| Compound | Symmetry | System | Theory | Mean lattice thermal conductivity at 300 K by the Boltzmann equation in a learned potential [W/(m K)] | Lattice thermal conductivity in its best direction at 300 K by the Boltzmann equation in a learned potential [W/(m K)] | Lattice thermal conductivity in its worst direction at 300 K by the Boltzmann equation in a learned potential [W/(m K)] | Ratio of the best direction's lattice thermal conductivity to the worst's at 300 K by the Boltzmann equation in a learned potential | Mean lattice thermal conductivity with one isotope of each element at 300 K by the Boltzmann equation in a learned potential [W/(m K)] | Mean width of the phonons, as a share of their frequency, at 300 K by the Boltzmann equation in a learned potential [%] |
|---|---|---|---|---|---|---|---|---|---|
| cubic Be6GeO8 | #216 | temperature: 300 | Boltzmann equation in PET-MAD, on a structure that the potential relaxed and DFT didn't | 21.14 | 21.14 | 21.14 | 1.00 | 21.79 | 1.02 |
| monoclinic LuYO2(O2) | #8 | temperature: 300 | Boltzmann equation in PET-MAD, on a structure that the potential relaxed and DFT didn't | 12.69 | 14.42 | 9.93 | 1.45 | 12.70 | 1.40 |